First-principles data

With r²SCAN+SOC, we obtain for mobile holes (h⁺) in AgAuO<sub>2</sub> (space group No. 14) (remark: The undoped crystal's own electrons and holes change the coefficient by 10 μV/K or more up to 10¹⁹ per cm³ at 900 K, and the second set's often at heavier doping and lower temperature too. Those values, of which some even have their sign reversed, hang on the gap, and on giving electrons and holes the same relaxation time. r2SCAN usually makes a gap too narrow. HSE06 gives these bands a gap of 1.85 eV) a peak relaxation-time-normalized power factor at 300 K with S at least 100 μV K⁻¹ in absolute value of 8.9 ×10¹⁰ W/(m K² s).
Calculations on holes in Ag3TaSe2S2 (space group Cmm2) with HSE06+SOC yield a maximum power factor per unit relaxation time (PF/τ) at 300 K of 14 ×10¹⁰ W/(m K² s), a maximum power factor per unit relaxation time (PF/τ) at 600 K of 38 ×10¹⁰ W/(m K² s) and a maximum power factor per unit relaxation time (PF/τ) at 900 K of 56 ×10¹⁰ W/(m K² s).
With HSE06+SOC, we obtain for n-type carriers in Mg<sub>3</sub>HgSe<sub>4</sub> (space group No. 215) a maximum power factor per unit relaxation time (PF/τ) at 300 K of 1.7 ×10¹⁰ W/(m K² s), a maximum power factor per unit relaxation time (PF/τ) at 600 K of 4.6 ×10¹⁰ W/(m K² s) and a maximum power factor per unit relaxation time (PF/τ) at 900 K of 9.8 ×10¹⁰ W/(m K² s).
Calculations on n-type carriers in CsAu<sub>2</sub>F<sub>7</sub> (space group No. 15) with HSE06+SOC yield a maximum power factor per unit relaxation time (PF/τ) at 300 K of 15 ×10¹⁰ W/(m K² s), a maximum power factor per unit relaxation time (PF/τ) at 600 K of 14 ×10¹⁰ W/(m K² s) and a maximum power factor per unit relaxation time (PF/τ) at 900 K of 12 ×10¹⁰ W/(m K² s).
Calculations on mobile holes (h⁺) in SrInAs (space group No. 62) with r²SCAN+SOC (remark: The undoped crystal's own electrons and holes change the coefficient by 10 μV/K or more up to 10²⁰ per cm³ at 300 K, up to 10²⁰ at 600 K and up to 10²⁰ at 900 K, and the second set's often at heavier doping and lower temperature too. Those values, of which some even have their sign reversed, hang on the overlap, and on giving electrons and holes the same relaxation time. r2SCAN can close a real gap. HSE06 gives these bands no gap) yield a maximum power factor per unit relaxation time (PF/τ) at 300 K of 3.8 ×10¹⁰ W/(m K² s), a maximum power factor per unit relaxation time (PF/τ) at 600 K of 8.1 ×10¹⁰ W/(m K² s) and a maximum power factor per unit relaxation time (PF/τ) at 900 K of 10 ×10¹⁰ W/(m K² s).
With r²SCAN+SOC, we obtain for electrons in Bi3Mg2Sb3O14 (space group R-3m) a peak relaxation-time-normalized power factor at 300 K with S at least 100 μV K⁻¹ in absolute value of 3.7 ×10¹⁰ W/(m K² s).
Calculations on n-type carriers in HgGeSe (space group No. 31) with r²SCAN+SOC (remark: The undoped crystal's own electrons and holes change the coefficient by 10 μV/K or more up to 10¹⁹ per cm³ at 600 K and up to 10¹⁹ at 900 K, and the second set's often at heavier doping and lower temperature too. Those values hang on the gap, and on giving electrons and holes the same relaxation time. r2SCAN usually makes a gap too narrow. HSE06 gives these bands a gap of 0.45 eV) yield a maximum power factor per unit relaxation time (PF/τ) at 300 K of 9.2 ×10¹⁰ W/(m K² s), a maximum power factor per unit relaxation time (PF/τ) at 600 K of 33 ×10¹⁰ W/(m K² s) and a maximum power factor per unit relaxation time (PF/τ) at 900 K of 63 ×10¹⁰ W/(m K² s).
Calculations on holes in Ta3SBr7 (space group Cm) with HSE06+SOC (remark: The holes are so heavy that they may hop rather than move in bands, which the calculation assumes) yield a maximum power factor per unit relaxation time (PF/τ) at 300 K of 8.2 ×10¹⁰ W/(m K² s), a maximum power factor per unit relaxation time (PF/τ) at 600 K of 6.6 ×10¹⁰ W/(m K² s) and a maximum power factor per unit relaxation time (PF/τ) at 900 K of 5.3 ×10¹⁰ W/(m K² s).